Calculated properties

1. Au$_3$Cd$_2$AsO$_6$ (C2/m, no. 12): r2SCAN+D3(BJ) volume of the conventional unit cell 333.7 Å³, number of formula units Z 2, volume per atom 13.90 Å³
2. Ni2P (I4/mcm): r2SCAN meta-GGA volume of the conventional unit cell 138.2 Å³, number of atoms in the cell 12
3. Hg$_3$S$_2$Te (P3m1, no. 156): optB88-vdW volume of the conventional unit cell (Z = 1) 172.4 Å³
4. InGaAl2N4 (R3m): PET-MAD-S 1.6 (machine-learned potential) volume of the conventional unit cell (hexagonal axes) 285.7 Å³, number of atoms in the cell 24
5. Zn3SeTeS (Cc): r2SCAN meta-GGA volume of the conventional unit cell 561.6 Å³, number of formula units Z 4
6. cubic BaTiO$_3$ (Pm-3m, no. 221): DFT (PBEsol) volume of the conventional unit cell 63.25 Å³, number of formula units Z 1, volume per atom 12.65 Å³
7. BiScOsO6 (P-31c): r2SCAN meta-GGA volume of the conventional unit cell 235.4 Å³, number of atoms in the cell 18, volume per atom 13.08 Å³
8. Cu3Sn2Si3P6 (I-43m): r2SCAN meta-GGA volume of the conventional unit cell 1007 Å³, number of atoms in the cell 56
9. ordered In$_{0.5}$Ga$_{0.5}$S (P3m1, no. 156): PET-OMat-S+D3(BJ) (machine-learned potential) volume of the conventional unit cell (12 atoms) 284.6 Å³, volume per atom 23.72 Å³
10. KNi$_2$S$_3$ (R-3m, no. 166): r2SCAN+rVV10 volume of the conventional unit cell (hexagonal axes) 710.3 Å³, number of atoms in the cell 36
11. Ta$_7$BS$_2$ (I4/mmm, no. 139): r2SCAN+rVV10 volume of the conventional unit cell (20 atoms) 331.0 Å³
12. Cs$_2$PbSnI$_3$Cl$_3$ (Pmmm, no. 47): PET-OMat-S (machine-learned potential) volume of the conventional unit cell 443.0 Å³, number of atoms in the cell 10
13. RhAsS (P2$_1$3, no. 198): r2SCAN+D3(BJ) volume of the conventional unit cell (Z = 4) 193.1 Å³
14. cubic Na$_2$S: r2SCAN+D4 volume of the conventional unit cell (Z = 4) 271.4 Å³, volume per atom 22.61 Å³
15. ScIn$_3$N$_4$ (Pm-3m, no. 221): r2SCAN meta-GGA volume of the conventional unit cell 99.28 Å³, number of formula units Z 1, volume per atom 12.41 Å³
16. CaZr$_2$N$_3$ (Pnma, no. 62): r2SCAN meta-GGA volume of the conventional unit cell 303.6 Å³, number of formula units Z 4
17. Pb4Bi2PN (Amm2): DFT (PBEsol) volume of the conventional unit cell (Z = 2) 427.7 Å³
18. RbTa(PO4)2 (C2/m): r2SCAN+rVV10 volume of the conventional unit cell 366.7 Å³, number of formula units Z 2
19. ZnHg$_4$Se$_5$ (I-4, no. 82): HSE06 hybrid DFT volume of the conventional unit cell 560.5 Å³, number of formula units Z 2
20. Mg4AuCu (I422): DFT-LDA volume of the conventional unit cell 213.1 Å³, number of atoms in the cell 12
21. HfZrN3 (C2/m): r2SCAN meta-GGA volume of the conventional unit cell 235.8 Å³, number of atoms in the cell 20, volume per atom 11.79 Å³
22. TiVNi$_2$SiGe$_3$ (C2/m, no. 12): DFT (PBEsol) volume of the conventional unit cell 210.6 Å³, number of atoms in the cell 16
23. Mn$_2$FeNi$_5$ (Pmmm, no. 47): MEAM (force field) volume of the conventional unit cell 91.56 Å³, number of formula units Z 1
24. Zr5N6 (Cmcm): r2SCAN meta-GGA volume of the conventional unit cell (44 atoms) 539.4 Å³